Simulation summary

[AM05] B4Sb3As in #215: unit cell volume = 134.3 Å³, number of formula units Z = 1, volume per atom = 16.78 Å³
[WC] NiHgF6 in #148: unit cell volume (hexagonal axes, Z = 3) = 284.1 Å³, volume per atom = 11.84 Å³
[BEEF-vdW] MgTi2CSn in #123: unit cell volume (5 atoms) = 79.37 Å³, volume per atom = 15.87 Å³
[PET-MAD-S 1.6 (machine-learned potential)] wurtzite BeTe: unit cell volume = 90.95 Å³, number of formula units Z = 2
[PET-MAD-S 1.6 (machine-learned potential)] In2BiS4 in #74 (remark: doubtful: it relaxed to a cell whose proportions differ from the given one's by over 8%): unit cell volume = 725.1 Å³, number of atoms in the cell = 28
[PBE0] In2Si2O7 in C2/m: unit cell volume (22 atoms) = 263.3 Å³
[DFT (PBEsol)] Zn2CrGe2 in #44: unit cell volume = 161.1 Å³, number of atoms in the cell = 10
[hybrid DFT (HSE06)] Sr3Ta2O7 in #139: unit cell volume = 333.1 Å³, number of atoms in the cell = 24